Calculated properties

formula, symmetry, system, method, remark, formation energy [eV]
Ge3Si5, "Cm, monoclinic", "neutral Si vacancy (VSi) (site 5 of 5), 32-atom simulation cell, Ge-rich chemical potentials", r2SCAN meta-GGA, doubtful: it includes the strain energy of another functional's geometry, 2.93